r2SCAN+rVV10 run on Cl1 Hg2 O1 in C2/m finished: net magnetic moment = 0.00 μB/atom
GGA-PBE run on Co6 Mo1 W1 in P-6m2, +0.8% biaxial strain in the (11-20) plane finished: calculated band gap = 0.00 eV
LDA run on N3 Ti1 Zr2 in I4/mmm finished: density of states within about 0.2 eV of the Fermi level = 0.358 states/eV per atom
r2SCAN+rVV10 run on Cl1 P6 Tl1 in Pc finished: formation energy = -0.24 eV/atom
r²SCAN run on Ga1 Ni6 Te2 in I4mm finished: density = 8.68 g/cm³, energy above competing phases = 52 meV/atom, cohesive energy = 4.12 eV/atom, states at Fermi level = 0.53 per eV per atom
r²SCAN run on Li3 N4 W2 in R-3m finished: density = 7.83 g/cm³, cohesive energy = 5.19 eV/atom, states at Fermi level = 0.21 per eV per atom
r2SCAN+rVV10 run on Cd1 In1 P1 Se4 in I-4 finished: volume = 26.4 Å³/atom
r²SCAN run on Be1 Mn2 Ru1 in F-43m finished: net magnetic moment = 0.01 μB/atom
r2SCAN+rVV10 run on Hg3 Sb2 Se6 in I-43m finished: density = 6.25 g/cm³, cohesive energy = 2.43 eV/atom
r²SCAN run on Al3 Co2 Fe1 in P4/mmm finished: density = 6.00 g/cm³, energy above competing phases = 11 meV/atom, cohesive energy = 4.58 eV/atom, states at Fermi level = 0.22 per eV per atom
HSE06 run on TlIF4 in C2/m finished: volume = 23.3 Å³/atom
r²SCAN run on Ba1 La1 P4 Rh4 in P4/mmm finished: density = 7.18 g/cm³, energy above competing phases = 27 meV/atom, cohesive energy = 5.27 eV/atom, states at Fermi level = 0.50 per eV per atom